SnGe3O8 (P2/m)
functional: PET-MAD-S 1.6 (machine-learned potential)
volume of the unit cell: 119.9 Å³
number of formula units Z: 1

NaYbS2 (R-3m)
functional: GGA-PBE
volume of the unit cell (hexagonal axes, 12 atoms): 265.3 Å³

ZnPd3 (P63/mmc)
functional: GGA-PBE
volume of the unit cell: 120.1 Å³
number of atoms in the cell: 8

AuNiW (P63/mmc)
functional: GGA-PBE
volume of the unit cell (6 atoms): 86.82 Å³

Mn2SbAs (P-6m2)
functional: PET-OMat-S (machine-learned potential)
volume of the unit cell: 72.41 Å³
number of formula units Z: 1

In4CsI5 (C2/m)
functional: r2SCAN+rVV10
volume of the unit cell (Z = 2): 873.6 Å³

Ba2CaGeTe4 (P2/m)
functional: MACE-MPA-0 (machine-learned potential)
volume of the unit cell: 293.7 Å³
number of formula units Z: 1

SbSBr (Pnma)
functional: optB86b-vdW
volume of the unit cell (Z = 4): 319.6 Å³